Simulation summary

## KBiS2 (R-3m)
r²SCAN results
volume of the unit cell (hexagonal axes, Z = 3): 326.6 Å³

## K₃CeAc₂Se₆ (C2/m)
r2SCAN+rVV10 results
volume of the unit cell: 792.2 Å³
number of atoms in the cell: 24

## Se (P3₁21)
LDA results
volume of the unit cell: 70.65 Å³
number of atoms in the cell: 3

## (CS₂)(S₁₂) (R3̄m)
r2SCAN+rVV10 results
volume of the unit cell (hexagonal axes): 1141 Å³
number of formula units Z: 3

## CoRuWTe₆ (P1̄)
r2SCAN+rVV10 results
volume of the unit cell (Z = 4): 876.6 Å³
volume per atom: 24.35 Å³

## InSbSe₃ (R3m)
rVV10 results
volume of the unit cell (hexagonal axes, Z = 3): 412.4 Å³

## T′-La₂CuO₄
PET-OMAD-S (machine-learned potential) results
volume of the unit cell (14 atoms): 198.8 Å³

## MgCuSe₂ (Pmn2₁)
PET-OMat-S (machine-learned potential) results
volume of the unit cell (8 atoms): 190.1 Å³
volume per atom: 23.76 Å³